First-principles data

Crystal	Space group	System	Method	Remark	Result
tetragonal In2ScSr	P4/mmm, no. 123	-	r2SCAN	-	C_abs/V of a small sphere in water (400–700 nm) 17 μm²/μm³; C_abs/V of a small sphere in water (700–1350 nm) 6.5 μm²/μm³
monoclinic AuNi4	C2/m, no. 12	lattice parameters set to Pt4Au values	PBEsol	-	minimum optical phonon frequency ω_min at the Γ point (imaginary modes negative) -52.52 cm-1
tetragonal Ag4Au5Zn	P4/mmm, no. 123	-	r2SCAN	-	Bader partial charge averaged over Ag sites 0.21 e; Bader partial charge averaged over Au sites -0.29 e; Bader partial charge averaged over Zn sites 0.63 e
tetragonal Al3CoNi2	P4/mmm, no. 123	-	r2SCAN	-	orbital-resolved DOS at EF for Co 3d (eV⁻¹ per Co atom) 0.40; orbital-resolved DOS at EF for Ni 3d (eV⁻¹ per Ni atom) 0.40; orbital-resolved DOS at EF for Al 3p (eV⁻¹ per Al atom) 0.20
amorphous 81.7HfO2·14.8Nb2O5·3.6Bi2O3	-	-	r²SCAN+rVV10	a learned potential made the glass	harmonic phonon specific heat at 500 K 0.357 J/(g K); harmonic phonon specific heat at 600 K 0.369 J/(g K)
hexagonal Ni6P4Sc	P-6m2, no. 187	-	r2SCAN	-	reflectivity at 450 nm 43 %; reflectivity at 550 nm 42 %; reflectivity at 633 nm 47 %; reflectivity at 650 nm 48 %
orthorhombic As3Ga3In2S3	Pmm2, no. 25	-	HSE06 + spin-orbit coupling	-	S (undoped, 900 K) -521 μV/K
BiZnO3	R3	(01-12) surface	r2SCAN	-	surface energy per unit area 0.52 J/m²
CsHoZnTe3	Cmcm	N on Te's site, site 8f at 0 0.38 0.56	DD-RSH-CAM	4f levels left out	transition level ε(-/+) measured from the VBM 0.51 eV; transition level ε(-/+) measured down from the CBM 1.92 eV
tetragonal AgCuSb2Sr	I-4m2, no. 119	-	r²SCAN+rVV10	-	(ρλ)_max (worst transport axis) 26.3 ×10⁻¹⁶ Ω m²
GaSiTe3	P-31m	-	r²SCAN+rVV10	-	avg. on-site spring constant k of Ga 56 N/m; avg. on-site spring constant k of Si 208 N/m; avg. on-site spring constant k of Te 97 N/m
tetragonal As4Au3MgSr2	P-4m2, no. 115	-	r2SCAN	-	DOS at EF 0.14 per eV per atom
triclinic F6I2Os	P-1, no. 2	-	r²SCAN+rVV10	-	formation energy from the elements -1.57 eV atom⁻¹
tetragonal GeLaPPd2	I4mm, no. 107	-	r2SCAN	-	calculated VBM–CBM gap 0.00 eV
Sb2S3 (101) grown on orthorhombic BaTiO3 (100), lattice match 2	-	-	r²SCAN+rVV10	-	work of separation (WoS) 0.637 J/m²; shortest film–substrate distance 2.13 Å; interfacial dipole shift 1.11 eV
tetragonal AuPt9V2	P4/mmm, no. 123	-	r2SCAN	-	(ρλ)_max (worst transport axis) 27.6 ×10⁻¹⁶ Ω m²